DFT results

With r²SCAN+D3(BJ), we obtain for Mg₂ScNbO₆ (R3, rhombohedral) an orientationally averaged effective hole mass (harmonic average) of 2.067 m_0.
With LDA, we obtain for Y₅Ge₆ (Cmmm, orthorhombic) a density of states N(E) averaged over approximately EF ± 0.4 eV of 0.464 states/eV per atom.